DFT results

CaAu4As2 (space group R-3m) was studied in PET-MAD-S 1.6 (machine-learned potential), where its cell volume V (hexagonal axes) equals 421.5 Å³ and its number of atoms in the cell equals 21.

Within r2SCAN, Mg2Zr7Pt (space group P4/mmm) is found to have a cell volume V (10 atoms) of 220.3 Å³.

Within PBE, aluminum phosphide (space group P-6m2) is found to have a cell volume V (2 atoms) of 33.69 Å³.

Within LDA, PbCu2O2 (space group C2/c) is found to have a cell volume V of 279.0 Å³ and a number of formula units Z of 4.